Calculated properties

Measurements on ZnAs2 (P21/c) find a band gap of 0.9 eV (298 K). GW (G0W0 from r2SCAN) predicts that ZnAs2 (P21/c) has a calculated VBM–CBM gap of 1.00 eV.

HSE03 predicts that rock salt chromium(III) nitride (001) (6.1 Å thick film) (remark: not the ground state) has a calculated VBM–CBM gap of 0.00 eV.

DFT (r2SCAN) predicts that SrMgZnSn2 (P4/nmm) has a calculated VBM–CBM gap of 0.00 eV.

GW (G0W0 from r2SCAN) gives NbSiO4 (I4_1/amd) a calculated VBM–CBM gap of 2.39 eV.